First-principles data

As2 Ga2 In1 Sb1 (space group No. 156); r²SCAN+rVV10; unit cell volume (Z = 1) 158.8 Å³; volume per atom 26.47 Å³
K3 Li2 Na1 P18 (space group No. 1); hybrid DFT (HSE06); cell volume (Z = 1) 621.8 Å³; volume per atom 25.91 Å³
TlInSSe (space group P4/mmm); DFT-PBE; cell volume V 102.2 Å³; number of atoms in the cell 4
P2 Re2 Sr1 (space group No. 139); DFT (r2SCAN); unit cell volume (10 atoms) 190.9 Å³
Ga2PAs (space group R3m); PBE+D3; cell volume (hexagonal axes) 523.2 Å³; number of atoms in the cell 24
Hf2 Sn1 Ta1 (space group No. 63); MS0; conventional cell volume 318.9 Å³; number of formula units Z 4; volume per atom 19.93 Å³
Zr2S (space group P63/mmc); hybrid DFT (HSE06); cell volume (6 atoms) 120.8 Å³
Pb8 Te1 (space group No. 166); DFT (r2SCAN); conventional cell volume (hexagonal axes, Z = 3) 842.1 Å³
Ag1 Cu1 Ga1 In1 Se4 (space group No. 82); r²SCAN+rVV10; volume of the conventional unit cell 390.1 Å³; number of formula units Z 2
Fe1 Ni6 (space group No. 12); EAM (force field); unit cell volume (Z = 2) 153.8 Å³; volume per atom 10.99 Å³
Ba2Pd6Sb (space group C2/m); DFT (r2SCAN); unit cell volume 384.7 Å³; number of atoms in the cell 18
Si3N2P2 (space group P21/m); DFT-PBEsol; unit cell volume (Z = 2) 199.8 Å³
UB (space group R-3m); DFT (r2SCAN); cell volume (hexagonal axes, Z = 6) 178.9 Å³
Hf1 Se2 Te2 Ti1 (space group No. 156); r²SCAN+D3(BJ); cell volume 313.9 Å³; number of atoms in the cell 12
Mg2 Sn1 Tm1 (space group No. 123); r²SCAN+rVV10; unit cell volume (Z = 1) 91.72 Å³
N8 Si3 Zr3 (space group No. 166); SevenNet-0 (machine-learned potential); volume of the unit cell (hexagonal axes, 42 atoms) 466.0 Å³; volume per atom 11.10 Å³
Ni1 Ta4 (space group No. 87); PET-OMat-S (machine-learned potential); volume of the unit cell (Z = 2) 169.0 Å³
Bi1 Ca1 P1 Zn2 (space group No. 47); DFT-PBE; unit-cell volume 121.2 Å³; number of atoms in the cell 5; volume per atom 24.25 Å³
O6 Pt1 Se1 Zn1 (space group No. 149); DFT (r2SCAN); conventional cell volume 95.13 Å³; number of formula units Z 1; volume per atom 10.57 Å³
sphalerite-type cadmium selenide; DFT-PBE; unit cell volume 240.0 Å³; number of formula units Z 4
ScBN2 (space group R-3m); r²SCAN+D3(BJ)-ATM; unit cell volume (hexagonal axes) 99.59 Å³; number of formula units Z 3
Ir1 Ni1 Sc2 (space group No. 65); DFT-PBEsol (remark: doubtful: it relaxed to a cell whose proportions differ from the given one's by over 8%); volume of the unit cell (8 atoms) 126.5 Å³; volume per atom 15.82 Å³
Co1 Ru1 Sn8 (space group No. 120); rev-vdW-DF2; volume of the unit cell 923.3 Å³; number of formula units Z 4
triclinic WO3 (space group P-1); DFT-PBEsol; conventional cell volume (32 atoms) 438.7 Å³; volume per atom 13.71 Å³
Al1 Mo1 Nb1 Ti1 (space group No. 99); DFT-PBEsol; unit-cell volume (4 atoms) 64.19 Å³
Cu2 Li4 O5 Pd1 (space group No. 47); DFT (r2SCAN); unit cell volume (Z = 1) 127.2 Å³; volume per atom 10.60 Å³
Al1 In2 Mg1 Sr2 (space group No. 8); DFT-PBEsol; cell volume V (12 atoms) 335.6 Å³; volume per atom 27.96 Å³
Cd3 Nb4 (space group No. 139); DFT (r2SCAN); volume of the unit cell 273.5 Å³; number of atoms in the cell 14
Li2 Mn1 O4 Sn1 (space group No. 76); r²SCAN+U; volume of the conventional unit cell 334.7 Å³; number of atoms in the cell 32
In2 Mo1 S2 (space group No. 156); r²SCAN+rVV10; conventional cell volume 318.6 Å³; number of formula units Z 3; volume per atom 21.24 Å³
Mn4GaAl5 (space group C2/m); DFT-PBEsol; unit cell volume 282.9 Å³; number of formula units Z 2
Fe1 Mn1 Ni3 Pd3 (space group No. 47); DFT-PBEsol; unit-cell volume 100.1 Å³; number of atoms in the cell 8; volume per atom 12.51 Å³